Calculated properties

Ag₂LaLi (space group P4/mmm) was studied in rSCAN, where its cell volume V equals 93.40 Å³ and its number of formula units Z equals 1.